Simulation summary

Formula & Space group & Method & Result & experiment \\
\hline
LiSrP3O9 & P-1 & r²SCAN shifted to the HSE06 gap & n(0) 1.59; ε_inf 2.53; optical constant n at 589 nm 1.60; long-wavelength Δn 0.030; birefringence Δn at 589 nm 0.031; Abbe number (νd) 84 & - \\
Ca₂AcPaSb₄ & #10 & r²SCAN+rVV10 shifted to the HSE06 gap & n(0) 3.98; ε_inf 15.9; optical constant n at 589 nm 3.22; long-wavelength Δn 0.232; birefringence Δn at 589 nm 0.183; direct absorption edge (α = 1 μm⁻¹) 0.59 eV & - \\
C₁₇H₁₃BrN₄O₂S & #2 & r²SCAN+rVV10 shifted to the HSE06 gap & n(0) 1.90; ε_inf 3.61; optical constant n at 589 nm 1.98; long-wavelength Δn 0.527; birefringence Δn at 589 nm 0.642; Abbe number (νd) 13 & - \\
CdGaAlTe₄ & #82 & r²SCAN shifted to the HSE06 gap with spin–orbit coupling & n(0) 2.82; ε_inf 7.93; optical constant n at 589 nm 3.24; long-wavelength Δn 0.009; birefringence Δn at 589 nm 0.066; direct absorption edge (α = 1 μm⁻¹) 1.99 eV & - \\
BaPb₃O₄ & #190 & r²SCAN shifted to the HSE06 gap & n(0) 2.27; ε_inf 5.15; optical constant n at 589 nm 2.40; long-wavelength Δn 0.021; birefringence Δn at 589 nm 0.019; Abbe number (νd) 12 & - \\
Ba₄CaCu₂Cr₄F₂₈ & #5 & r²SCAN+U shifted to the HSE06 gap & n(0) 1.89; ε_inf 3.57; optical constant n at 589 nm 1.32; long-wavelength Δn 0.386; birefringence Δn at 589 nm 0.578; direct absorption edge (α = 1 μm⁻¹) 1.38 eV & - \\
CsOH & #11 & r²SCAN+rVV10 shifted to the HSE06 gap & n(0) 1.64; ε_inf 2.68; optical constant n at 589 nm 1.66; long-wavelength Δn 0.003; birefringence Δn at 589 nm 0.005; Abbe number (νd) 48 & - \\
Mg₂ZrS₄ & #63 & r²SCAN shifted to the HSE06 gap & n(0) 2.73; ε_inf 7.47; optical constant n at 589 nm 2.94; long-wavelength Δn 0.204; birefringence Δn at 589 nm 0.238; direct absorption edge (α = 1 μm⁻¹) 1.38 eV & - \\
RbTl₄Br₂Cl₃ & #71 & r²SCAN+rVV10 shifted to the HSE06 gap & n(0) 2.03; ε_inf 4.13; optical constant n at 589 nm 2.12; long-wavelength Δn 0.026; birefringence Δn at 589 nm 0.037; Abbe number (νd) 15 & - \\
kieserite-type MgSeO4·H2O & C2/c & r²SCAN shifted to the HSE06 gap & n(0) 1.63; ε_inf 2.66; optical constant n at 589 nm 1.65; long-wavelength Δn 0.047; birefringence Δn at 589 nm 0.047; Abbe number (νd) 62 & - \\
YAuOTe & #67 & r²SCAN shifted to the HSE06 gap & n(0) 3.11; ε_inf 9.68; optical constant n at 589 nm 3.56; long-wavelength Δn 0.146; birefringence Δn at 589 nm 0.435; direct absorption edge (α = 1 μm⁻¹) 1.69 eV & - \\
ferroelectric LiNbO₃ & #161 & r²SCAN shifted to the HSE06 gap & n(0) 2.17; ε_inf 4.69; optical constant n at 589 nm 2.23; long-wavelength Δn 0.097; birefringence Δn at 589 nm 0.106; Abbe number (νd) 26 & refractive index 2.21 (at 1550 nm), electronic permittivity 4.5 (single crystal, at 1060 nm, square of refractive index at 1.06 um), size of the birefringence 0.0919 (single crystal, at 600 nm) \\
Rb₄SiSe₄ & #137 & r²SCAN+rVV10 shifted to the HSE06 gap & n(0) 1.95; ε_inf 3.80; optical constant n at 589 nm 2.03; long-wavelength Δn 0.015; birefringence Δn at 589 nm 0.018; Abbe number (νd) 16 & - \\
Pb₃MgCl₈ & #166 & r²SCAN+rVV10 shifted to the HSE06 gap & n(0) 1.96; ε_inf 3.85; optical constant n at 589 nm 2.02; long-wavelength Δn 0.106; birefringence Δn at 589 nm 0.116; Abbe number (νd) 24 & - \\
C9H6O8Pb2 & P-1 & r²SCAN+rVV10 shifted to the HSE06 gap & n(0) 1.92; ε_inf 3.67; optical constant n at 589 nm 1.97; long-wavelength Δn 0.256; birefringence Δn at 589 nm 0.286; Abbe number (νd) 23 & - \\
TlAgZrCl₆ & #163 & r²SCAN+rVV10 shifted to the HSE06 gap & n(0) 1.90; ε_inf 3.62; optical constant n at 589 nm 1.96; long-wavelength Δn 0.023; birefringence Δn at 589 nm 0.029; Abbe number (νd) 19 & - \\
NaAcCl₄ & #141 & r²SCAN+rVV10 shifted to the HSE06 gap & n(0) 1.74; ε_inf 3.02; optical constant n at 589 nm 1.76; long-wavelength Δn 0.004; birefringence Δn at 589 nm 0.004; Abbe number (νd) 45 & - \\
Sr₂SnS₃F₂ & #62 & r²SCAN shifted to the HSE06 gap & n(0) 2.11; ε_inf 4.44; optical constant n at 589 nm 2.19; long-wavelength Δn 0.133; birefringence Δn at 589 nm 0.157; Abbe number (νd) 17 & - \\
Rb2KCoF6 & C2/m & r²SCAN+U shifted to the HSE06 gap & n(0) 1.48; ε_inf 2.18; optical constant n at 589 nm 1.49; long-wavelength Δn 0.015; birefringence Δn at 589 nm 0.017; Abbe number (νd) 48 & - \\
GaAl₂SnSe₆ & #15 & r²SCAN+rVV10 shifted to the HSE06 gap & n(0) 3.00; ε_inf 8.97; optical constant n at 589 nm 2.69; long-wavelength Δn 0.429; birefringence Δn at 589 nm 0.541; direct absorption edge (α = 1 μm⁻¹) 0.63 eV & - \\
KNaP₃ & #69 & r²SCAN shifted to the HSE06 gap & n(0) 2.75; ε_inf 7.57; optical constant n at 589 nm 3.53; long-wavelength Δn 0.928; birefringence Δn at 589 nm 1.224; direct absorption edge (α = 1 μm⁻¹) 1.57 eV & - \\
Li₅GaO₄ & #59 & r²SCAN shifted to the HSE06 gap & n(0) 1.65; ε_inf 2.73; optical constant n at 589 nm 1.67; long-wavelength Δn 0.033; birefringence Δn at 589 nm 0.036; Abbe number (νd) 47 & - \\
Ca3Ce2HfN6 & C2/m & r²SCAN shifted to the HSE06 gap & n(0) 2.76; ε_inf 7.61; optical constant n at 589 nm 3.24; long-wavelength Δn 0.261; birefringence Δn at 589 nm 0.499; direct absorption edge (α = 1 μm⁻¹) 2.24 eV & - \\
BaAgRhCl₆ & #149 & r²SCAN+rVV10 shifted to the HSE06 gap & n(0) 1.91; ε_inf 3.65; optical constant n at 589 nm 1.98; long-wavelength Δn 0.034; birefringence Δn at 589 nm 0.048; Abbe number (νd) 15 & - \\
K₂Na₃H₅ & #12 & r²SCAN shifted to the HSE06 gap & n(0) 1.62; ε_inf 2.63; optical constant n at 589 nm 1.67; long-wavelength Δn 0.006; birefringence Δn at 589 nm 0.008; Abbe number (νd) 19 & - \\
Rh(NH₃)₃Cl₃ & #11 & r²SCAN+rVV10 shifted to the HSE06 gap & n(0) 1.81; ε_inf 3.26; optical constant n at 589 nm 1.84; long-wavelength Δn 0.033; birefringence Δn at 589 nm 0.038; Abbe number (νd) 33 & Rh(NH3)3Cl3 (phase not stated): refractive index 1.766 (least principal value) \\
C₆H₁₀Cl₂N₄ & #14 & r²SCAN+rVV10 shifted to the HSE06 gap & n(0) 2.00; ε_inf 3.98; optical constant n at 589 nm 2.30; long-wavelength Δn 0.599; birefringence Δn at 589 nm 1.084; direct absorption edge (α = 1 μm⁻¹) 2.01 eV & - \\
YGaO₃ & #167 & r²SCAN shifted to the HSE06 gap & n(0) 1.99; ε_inf 3.95; optical constant n at 589 nm 2.02; long-wavelength Δn 0.073; birefringence Δn at 589 nm 0.075; Abbe number (νd) 48 & - \\
C2H9N4O4P & Cc & r²SCAN+rVV10 shifted to the HSE06 gap & n(0) 1.61; ε_inf 2.60; optical constant n at 589 nm 1.63; long-wavelength Δn 0.161; birefringence Δn at 589 nm 0.172; Abbe number (νd) 49 & - \\
Na2AgAsSe4 & I-4 & r²SCAN+rVV10 shifted to the HSE06 gap & n(0) 2.60; ε_inf 6.75; optical constant n at 589 nm 3.45; long-wavelength Δn 0.224; birefringence Δn at 589 nm 0.734; direct absorption edge (α = 1 μm⁻¹) 1.42 eV & - \\
orthorhombic AgAlO₂ & - & r²SCAN shifted to the HSE06 gap & n(0) 1.89; ε_inf 3.56; optical constant n at 589 nm 1.94; long-wavelength Δn 0.010; birefringence Δn at 589 nm 0.016; direct absorption edge (α = 1 μm⁻¹) 2.89 eV & - \\
V3Mo(PO4)6 & P1 & r²SCAN+U shifted to the HSE06 gap & n(0) 2.39; ε_inf 5.72; optical constant n at 589 nm 2.59; long-wavelength Δn 0.098; birefringence Δn at 589 nm 0.196; direct absorption edge (α = 1 μm⁻¹) 0.80 eV & - \\